With r2SCAN+rVV10 with HSE06 band edges, we obtain for β-PbF2(110)/cubic Ge(110), lattice match 2 a valence band offset E_v(PbF2) − E_v(Ge) of -3.72 eV and a conduction band offset E_c(PbF2) − E_c(Ge) of 1.04 eV. With r2SCAN+rVV10 with HSE06 band edges, we obtain for rock-salt KI(110)/monoclinic As2Se3(010) a valence band offset E_v(KI) − E_v(As2Se3) of -0.57 eV and a conduction band offset E_c(KI) − E_c(As2Se3) of 2.17 eV. With r2SCAN+rVV10 with HSE06 band edges, we obtain for cubic Y3Al5O12(110)/SiC(110) [F-43m] a valence band offset E_v(Y3Al5O12) − E_v(SiC) of -2.56 eV and a conduction band offset E_c(Y3Al5O12) − E_c(SiC) of 1.47 eV. With r2SCAN+rVV10 with HSE06 band edges, we obtain for P-3m1 Ge2Sb2Te5(0001) on P-3m1 CaZn2As2(0001) a valence band offset E_v(Ge2Sb2Te5) − E_v(CaZn2As2) of -0.494 eV and a conduction band offset E_c(Ge2Sb2Te5) − E_c(CaZn2As2) of -1.38 eV. Calculations on trigonal MgCl2(0001)/trigonal Er2O2Se(0001), lattice match 3 with r2SCAN+rVV10 with HSE06 band edges (remark: 4f levels left out) yield a valence band offset E_v(MgCl2) − E_v(Er2O2Se) of -4.39 eV and a conduction band offset E_c(MgCl2) − E_c(Er2O2Se) of -0.359 eV. With r2SCAN+rVV10 with HSE06 band edges, we obtain for Pnma GeSe(100) on P42/mnm SnO2(101) a valence band offset E_v(GeSe) − E_v(SnO2) of 2.74 eV and a conduction band offset E_c(GeSe) − E_c(SnO2) of 1.21 eV. With r2SCAN+rVV10 with HSE06 band edges, we obtain for monoclinic TiS3(001)/tetragonal Ag4SiO4(111) a valence band offset E_v(TiS3) − E_v(Ag4SiO4) of -0.12 eV and a conduction band offset E_c(TiS3) − E_c(Ag4SiO4) of -0.83 eV. With r2SCAN+rVV10 with HSE06 band edges, we obtain for cubic Rb2O(111)/tetragonal ZnSiAs2(110) a valence band offset E_v(Rb2O) − E_v(ZnSiAs2) of 0.31 eV and a conduction band offset E_c(Rb2O) − E_c(ZnSiAs2) of 1.36 eV. Calculations on chalcopyrite ZnSnSb2(110)/chalcopyrite AgGaTe2(110) with DFT-HSE06 (remark: not checked against measurements) yield a valence band offset E_v(ZnSnSb2) − E_v(AgGaTe2) of 0.58 eV and a conduction band offset E_c(ZnSnSb2) − E_c(AgGaTe2) of -0.12 eV. With r2SCAN+rVV10 with HSE06 band edges, we obtain for P63/mmc CuAlO2(10-10) on I-42d AgInS2(110) a valence band offset E_v(CuAlO2) − E_v(AgInS2) of -0.38 eV and a conduction band offset E_c(CuAlO2) − E_c(AgInS2) of 1.67 eV. Calculations on orthorhombic MoO3(100)/tetragonal LaCuOSe(100) with r2SCAN+rVV10 with HSE06 band edges yield a valence band offset E_v(MoO3) − E_v(LaCuOSe) of -2.58 eV and a conduction band offset E_c(MoO3) − E_c(LaCuOSe) of -2.00 eV. Calculations on β-SiB3(010)/trigonal TiS2(0001) with r2SCAN+rVV10 with HSE06 band edges yield a valence band offset E_v(SiB3) − E_v(TiS2) of -0.65 eV and a conduction band offset E_c(SiB3) − E_c(TiS2) of 0.92 eV. With r2SCAN+rVV10 with HSE06 band edges, we obtain for rhombohedral RbDyO2(10-14)/tetragonal CuInSe2(101) (remark: 4f levels left out) a valence band offset E_v(RbDyO2) − E_v(CuInSe2) of -1.30 eV and a conduction band offset E_c(RbDyO2) − E_c(CuInSe2) of 3.00 eV. Calculations on P-3m1 MgCl2(0001) on P21/m HfS3(001) with r2SCAN+rVV10 with HSE06 band edges yield a valence band offset E_v(MgCl2) − E_v(HfS3) of -2.37 eV and a conduction band offset E_c(MgCl2) − E_c(HfS3) of 2.69 eV. Calculations on cubic GaN(110)/rhombohedral CaPtF6(12-32) with r2SCAN+rVV10 with HSE06 band edges yield a valence band offset E_v(GaN) − E_v(CaPtF6) of 2.62 eV and a conduction band offset E_c(GaN) − E_c(CaPtF6) of 0.975 eV. Calculations on zinc-blende AlSb(110)/cubic Ag3PO4(110) with r2SCAN+rVV10 with HSE06 band edges yield a valence band offset E_v(AlSb) − E_v(Ag3PO4) of 1.50 eV and a conduction band offset E_c(AlSb) − E_c(Ag3PO4) of 1.29 eV. Calculations on tetragonal CdZnTe2(100) [zincblende (110)]/pyrochlore La2Zr2O7(110) with r2SCAN+rVV10 with HSE06 band edges yield a valence band offset E_v(CdZnTe2) − E_v(La2Zr2O7) of 2.43 eV and a conduction band offset E_c(CdZnTe2) − E_c(La2Zr2O7) of -1.59 eV. Calculations on hexagonal MoTe2(0001)/anti-Ruddlesden-Popper Ca4P2O(001) with r2SCAN+rVV10 with HSE06 band edges yield a valence band offset E_v(MoTe2) − E_v(Ca4P2O) of -0.45 eV and a conduction band offset E_c(MoTe2) − E_c(Ca4P2O) of -1.28 eV. Calculations on R-3m RbHoSe2(10-14) on P3121 AlPO4(10-10) with r2SCAN+rVV10 with HSE06 band edges (remark: 4f levels left out) yield a valence band offset E_v(RbHoSe2) − E_v(AlPO4) of 3.85 eV and a conduction band offset E_c(RbHoSe2) − E_c(AlPO4) of -1.43 eV. Calculations on monoclinic HfS3(001)/monoclinic BiVO4(010) with r2SCAN+rVV10 with HSE06 band edges yield a valence band offset E_v(HfS3) − E_v(BiVO4) of 1.31 eV. With r2SCAN+rVV10 with HSE06 band edges, we obtain for hexagonal GdInO3(11-20)/tetragonal CuGaSe2(101) (remark: 4f levels left out) a valence band offset E_v(GdInO3) − E_v(CuGaSe2) of -1.86 eV and a conduction band offset E_c(GdInO3) − E_c(CuGaSe2) of 0.314 eV. Calculations on cubic CrN(100)/cubic CdS(100) with r2SCAN+rVV10 with HSE06 band edges yield a valence band offset E_v(CrN) − E_v(CdS) of 1.24 eV and a conduction band offset E_c(CrN) − E_c(CdS) of 0.75 eV. Calculations on orthorhombic SrHfO3(001)/rhombohedral Ba3Nb2O8(01-12) with r2SCAN+rVV10 with HSE06 band edges yield a valence band offset E_v(SrHfO3) − E_v(Ba3Nb2O8) of 0.49 eV and a conduction band offset E_c(SrHfO3) − E_c(Ba3Nb2O8) of 0.05 eV. Calculations on rock-salt MgO(100)/tetragonal Ba2CaWO6(001) with r2SCAN+rVV10 with HSE06 band edges yield a valence band offset E_v(MgO) − E_v(Ba2CaWO6) of 0.376 eV and a conduction band offset E_c(MgO) − E_c(Ba2CaWO6) of 2.82 eV.